DFT results

Formula; Symmetry; System; measured; Functional; Work function [eV]
(0001) Sr2Pd3Ge surface; R-3m, No. 166; terminated by half a plane of Ge, with Sr beneath; -; r2SCAN; 2.16
(100) CaRh2Ge2 surface; P4/nmm, No. 129; 8.4 Å thick; -; PBEsol; 4.06
Ba2IrCuAl4; Amm2; (100) surface, ending in Al over BaCu; -; r2SCAN; 3.42
(100) Fe6PtNi2 surface; C2/m, No. 12; 10.5 Å thick; -; AM05; 3.45
B2 ZrCo; Pm-3m; (111) surface, ending in half a plane of Co over Zr; -; r2SCAN; 3.38
C15 YIr2; Fd-3m; (111) surface, ending in Y over 3 Ir; -; r2SCAN; 2.09
(001) Zr2CN surface; P4/mmm, No. 123; ZrN-terminated, with ZrC beneath; -; r2SCAN; 2.21
(11-26) Sc3Fe7B2 surface; R-3m, No. 166; -; -; r2SCAN; 3.80
Ti5Si3; P63/mcm; (10-11) surface, ending in Si over Ti; Ti5Si3 (P63/mcm): work function = 3.71 eV; r2SCAN; 3.70
(11-2) La5Sn2O12 surface; C2/m, No. 12; O-terminated, with SnO4, O and 5 La beneath; -; r2SCAN; 5.68
V2FeGe; Ama2; (001) surface, ending in Ge over V; -; r2SCAN; 4.60
LaPtAs; -; (110) surface slab, about 7 Å thick, orientation given in the ordered crystal's axes, with europium in place of the outermost lanthanum; -; r2SCAN; 3.70
(001) Y3ZrZn4 surface; P4/mmm, No. 123; Zn-terminated, with Y, Zn and Zr beneath; -; r2SCAN; 4.25
(100) orthorhombic VIr surface; -; 11.5 Å thick; -; r2SCAN; 4.66
(100) NbRhPtCu surface; I-4m2, No. 119; 3.9 Å thick; -; LDA; 5.30
(110) Cs2Pt2NiSe4 surface; Fmmm, No. 69; 8.5 Å thick; -; r2SCAN; 4.10
(101) Ti4CO surface; I41md, No. 109; O-terminated, with Ti and Ti2O beneath; -; r2SCAN; 3.52
(115) Mg4ZrPd15 surface; P4/mmm, No. 123; -; -; r2SCAN; 4.53
Cr3AlB4; Pmmm; (100) surface, ending in 3 Cr over AlB4; -; r2SCAN; 4.59
(201) ZrFeSi surface; Pnma, No. 62; -; -; r2SCAN+rVV10; 3.99
(150) Sc2ZnN surface; Cmcm, No. 63; -; -; r2SCAN; 3.13
(001) MoMn2B4 surface; Immm, No. 71; Mn-terminated, with B beneath; -; r2SCAN; 3.51
LaAl2; P6/mmm; (10-11) surface; -; r2SCAN; 3.68
(001) ScAsTe surface; P4/nmm, No. 129; -; -; r2SCAN+rVV10; 5.87